First-principles data

formula  symmetry  functional  conventional cell volume (12 atoms) [Å³]  volume per atom [Å³]
InB<sub>2</sub>P<sub>2</sub>As  I-4m2, no. 119  PBEsol  193.4  16.12